First-principles data

At the LDA level, 1T-hafnium disulfide (+1% biaxial strain in the (0001) plane) shows an E_strain of 2.342 meV atom⁻¹ and an average in-plane normal stress (+ tensile, − compressive) of 1.789 GPa. According to r2SCAN, tetragonal Al4P3As (P-4m2) (-1.6% uniaxial strain along [100]) has an E_strain of 2.308 meV atom⁻¹ and a uniaxial tensile stress (negative in compression) of -2.201 GPa. At the r²SCAN+rVV10 level, rock-salt lead sulfide (-1.5% uniaxial strain along [110]) shows an E_strain of 1.200 meV atom⁻¹ and a uniaxial tensile stress (negative in compression) of -0.971 GPa. According to rev-vdW-DF2, rhombohedral Hf3ZrS8 (R-3m) (+3.6% uniaxial strain along [1-100], other dimensions held) (remark: doubtful: two programs disagree under rev-vdW-DF2) has an E_strain of 11.67 meV atom⁻¹. According to MACE-MPA-0+D3(BJ) (machine-learned potential), rhombohedral platinum disulfide (PtS2) (R-3m) (-1.2% biaxial strain in the (0001) plane) has an E_strain of 3.511 meV atom⁻¹ and an average in-plane normal stress (+ tensile, − compressive) of -2.528 GPa. According to r2SCAN, rhombohedral Cd2Sc3InO8 (R-3m) (-2.4% biaxial strain in the (0001) plane) has an E_strain of 13.23 meV atom⁻¹ and an average in-plane normal stress (+ tensile, − compressive) of -6.806 GPa. At the r²SCAN+D3(BJ) level, monoclinic In2TeSe (Cm) (+3% uniaxial strain along [010], other dimensions held) (remark: doubtful: it relaxed to a cell whose proportions differ from the given one's by over 8%) shows an E_strain of 5.410 meV atom⁻¹ and a uniaxial tensile stress (negative in compression) of 1.871 GPa. According to PET-OMat-S (machine-learned potential), SrRu2GeAs (I4mm) (+2% biaxial strain in the (001) plane) has an E_strain of 10.96 meV atom⁻¹ and an average in-plane normal stress (+ tensile, − compressive) of 4.417 GPa. According to r²SCAN+D3(BJ)-ATM, ZnS (P63mc) (+1% uniaxial strain along [1-100], other dimensions held) has an E_strain of 0.789 meV atom⁻¹ and a uniaxial tensile stress (negative in compression) of 1.315 GPa. At the PET-OMAD-S (machine-learned potential) level, rhombohedral In4PSb3 (R3m) (-4.5% biaxial strain in the (0001) plane) shows an E_strain of 36.93 meV atom⁻¹ and an average in-plane normal stress (+ tensile, − compressive) of -4.258 GPa. According to rev-vdW-DF2, rhombohedral GeSb2S4 (R3m) (+1.6% biaxial strain in the (0001) plane) has an E_strain of 3.287 meV atom⁻¹ and an average in-plane normal stress (+ tensile, − compressive) of 1.486 GPa. According to vdW-DF3-opt1, trigonal HgMg2S2Te (P3m1) (+0.5% uniaxial strain along [0001]) has an E_strain of 0.088 meV atom⁻¹ and a uniaxial tensile stress (negative in compression) of 0.280 GPa. At the PBEsol level, monoclinic BaCF (C2/m) (+1.2% biaxial strain in the (001) plane) shows an E_strain of 1.478 meV atom⁻¹ and an average in-plane normal stress (+ tensile, − compressive) of 0.932 GPa. At the PET-OMat-S (machine-learned potential) level, rhombohedral Li2HCl (R-3m) (+3% biaxial strain in the (0001) plane, other dimensions held) shows an E_strain of 5.893 meV atom⁻¹ and an average in-plane normal stress (+ tensile, − compressive) of 2.296 GPa. At the GFN1-xTB (tight binding) level, rhombohedral In2Al3As3P2 (R3m) (-0.5% biaxial strain in the (0001) plane) shows an E_strain of 0.444 meV atom⁻¹ and an average in-plane normal stress (+ tensile, − compressive) of -0.608 GPa. According to r²SCAN+D3(BJ), α-arsenic (+2% uniaxial strain along [1-100]) has an E_strain of 2.414 meV atom⁻¹ and a uniaxial tensile stress (negative in compression) of 1.905 GPa. According to r²SCAN+rVV10, rhombohedral graphite (carbon) (+3.38% shear strain between [1-100] and [11-20]) has an E_strain of 14.35 meV atom⁻¹ and a τ of 15.57 GPa. According to BLYP+D3(BJ), cubic BeCd3S4 (P-43m) (+1% biaxial strain in the (001) plane, other dimensions held) has an E_strain of 1.917 meV atom⁻¹ and an average in-plane normal stress (+ tensile, − compressive) of 1.379 GPa. According to PBEsol, tetragonal GaAl2BN4 (I-4) (-3% biaxial strain in the (001) plane, other dimensions held) has an E_strain of 30.07 meV atom⁻¹ and an average in-plane normal stress (+ tensile, − compressive) of -17.68 GPa. At the PBEsol+U level, TmBi2O4Br (P4/mmm) (+1.5% biaxial strain in the (001) plane) (remark: doubtful: the cells may be in different spin or electronic states, so their differences needn't come from the stated change) shows an E_strain of -128.2 meV atom⁻¹. At the MACE-MPA-0 (machine-learned potential) level, trigonal Ga2Al2NP3 (P3m1) (+3% uniaxial strain along [0001], other dimensions held) shows an E_strain of 9.650 meV atom⁻¹ and a uniaxial tensile stress (negative in compression) of 5.442 GPa. At the rev-vdW-DF2 level, AlTe (R-3m) (+1.5% biaxial strain in the (0001) plane) shows an E_strain of 3.433 meV atom⁻¹ and an average in-plane normal stress (+ tensile, − compressive) of 1.139 GPa. At the r2SCAN level, monoclinic In4AlGaN6 (Pm) (+2% uniaxial strain along [100]) shows an E_strain of 3.341 meV atom⁻¹ and a uniaxial tensile stress (negative in compression) of 3.909 GPa. At the r2SCAN level, hexagonal diamond silicon (P6_3/mmc) (+2% biaxial strain in the (11-20) plane) shows an E_strain of 11.17 meV atom⁻¹ and an average in-plane normal stress (+ tensile, − compressive) of 4.320 GPa. According to PBEsol, stannite Cu2CdGeSe4 (I-42m) (-3.6% biaxial strain in the (001) plane, other dimensions held) has an E_strain of 29.41 meV atom⁻¹ and an average in-plane normal stress (+ tensile, − compressive) of -6.282 GPa. At the MACE-MPA-0 (machine-learned potential) level, palladium (Pd) (+3.6% uniaxial strain along [110], other dimensions held) shows an E_strain of 11.96 meV atom⁻¹ and a uniaxial tensile stress (negative in compression) of 6.402 GPa. At the TM level, α-PbO2-type germanium dioxide (+1.5% shear strain between [010] and [100]) shows an E_strain of 1.236 meV atom⁻¹ and a τ of 2.696 GPa. According to Tersoff (force field), tetragonal SiGe7 (P-4m2) (-3% uniaxial strain along [110], other dimensions held) has an E_strain of 8.972 meV atom⁻¹ and a uniaxial tensile stress (negative in compression) of -4.359 GPa. At the optB88-vdW level, RbGeSbBr6 (P312) (+2% uniaxial strain along [0001], other dimensions held) (remark: doubtful: it relaxed to a cell whose proportions differ from the given one's by over 8%) shows an E_strain of 0.621 meV atom⁻¹ and a uniaxial tensile stress (negative in compression) of 0.254 GPa. At the PET-OMat-S (machine-learned potential) level, tetragonal Cu3AgIn5 (I-4m2) (+3% shear strain between [001] and [100]) shows an E_strain of 0.978 meV atom⁻¹ and a τ of 0.509 GPa. At the PBEsol level, paratellurite (tellurium dioxide) (-3% biaxial strain in the (110) plane) shows an E_strain of 13.89 meV atom⁻¹ and an average in-plane normal stress (+ tensile, − compressive) of -5.748 GPa. At the PBEsol level, trigonal Sn6STe5 (P-3m1) (-4.5% biaxial strain in the (10-10) plane, other dimensions held) shows an E_strain of 48.54 meV atom⁻¹ and an average in-plane normal stress (+ tensile, − compressive) of -6.474 GPa.